{"compound": "CuSO4", "space_group": "Pnma", "measured": "refractive index = 1.733 (at 589 nm, 298 K)", "method": "HSE06", "electronic dielectric constant": 3.00, "n": 1.73, "double refraction": 0.022, "reflectance in the transparent region below the gap": 0.072, "high-frequency polarizability α_∞ [Å³ per formula unit]": 6.51}